Computed values

Sr2InIrO6 (C2/m) | r2SCAN | electron density of states mass: 6.6 m_e | effective density of conduction states at 300 K: 4.2e+20 per cm³ | distance to the next conduction band of its spin: 0.00 eV | hole mass: 5.0 m_e | hole density of states mass: 5.6 m_e | effective density of valence states at 300 K: 3.3e+20 per cm³